DFT results

Crystal  Space group  Theory  Remark  Result
Al7Ta16SbO48  #69  r2SCAN meta-GGA  -  G 122 GPa; Young's modulus E 310 GPa
non-crystalline Ta0.61Sr0.39Ox  -  r2SCAN+rVV10  a learned potential made the glass; this method failed its lab check; its conductivities tend to be low  κAF(600 K) 0.666 W m⁻¹ K⁻¹